YBiO4 (space group C2/c), holes by HSE06+SOC -> Seebeck coefficient at room temperature and a carrier concentration of 1e+18 cm⁻³ 677 μV K⁻¹, Seebeck coefficient at room temperature and a carrier concentration of 1e+19 cm⁻³ 479 μV K⁻¹, Seebeck coefficient at room temperature and a carrier concentration of 1e+20 cm⁻³ 285 μV K⁻¹, Seebeck coefficient at room temperature and a carrier concentration of 1e+21 cm⁻³ 120 μV K⁻¹
LaAsS (space group Pnma), holes by HSE06+SOC -> maximum power factor per unit relaxation time (PF/τ) for Seebeck magnitudes ≥ 100 μV/K at 600 K 12 ×10¹⁰ W/(m K² s)
PtMgSi (space group Pnma, orthorhombic) by MACE-MPA-0 (machine-learned potential) -> lowest q = 0 optical phonon frequency ν_opt (minus sign if imaginary) 25.90 cm^-1
W3TeO12 (space group R-3) by r²SCAN+U -> shear elastic modulus 100 GPa, Young's modulus 203 GPa
MoVPtSe6 (space group Cm, monoclinic) by rev-vdW-DF2 -> formation energy from the elements -0.52 eV/atom
CuSr2O4 (space group I4/mmm, tetragonal) by DFT (r2SCAN) -> formation energy from the elements -2.02 eV/atom
PtPdBaO6 (space group P312, trigonal), evaluated at temperature T = 600 K by DFT (r2SCAN) -> lattice contribution to the thermal conductivity parallel to a 3.5 W m⁻¹ K⁻¹, phonon thermal conductivity along b 3.5 W m⁻¹ K⁻¹, κ_lat (c axis) 1.5 W m⁻¹ K⁻¹
C15H17N3O4 (space group P-1, triclinic) by hybrid DFT (HSE06) -> computed smallest direct band-gap energy Eg,dir 3.61 eV, computed Eg^SOC 3.52 eV